DFT results

Task: estimate the a dielectric-dependent hybrid + spin-orbit coupling result for BaTiO3/SrSnO3 on KTaO3(001).
Answer: E_v(BaTiO3) - E_v(SrSnO3) 0.952 eV, calculated bandgap of BaTiO3 3.20 eV and calculated bandgap of SrSnO3 4.53 eV

Q: What does HSE06 + spin-orbit coupling give for the AlP1−xSbx (x = 0.4375)/MgS heterojunction, pseudomorphic on GaAs(110)?
A: The E_v(AlP0.5625Sb0.4375) - E_v(MgS) is 2.886 eV, the calculated bandgap of AlP0.5625Sb0.4375 is 1.162 eV and the calculated bandgap of MgS is 4.532 eV.